compound & space group & functional & result \\
\hline
Rb$_{2}$Zn$_{3}$(SeO$_{3}$)$_{4}$ & P2$_{1}$/c & BLYP & unit-cell volume (Z = 4) 1681 Å³ \\
Cs$_{2}$K$_{2}$Mg$_{4}$SbP$_{3}$ & I4mm & DFT (LDA) & unit-cell volume (24 atoms) 658.0 Å³; volume per atom 27.42 Å³ \\
InGaS$_{2}$ & R3m & PBE+D4 & unit-cell volume (hexagonal axes) 282.1 Å³; number of formula units Z 3 \\
LaScCu4 & P6/mmm & DFT-r2SCAN & unit-cell volume 108.1 Å³; number of formula units Z 1 \\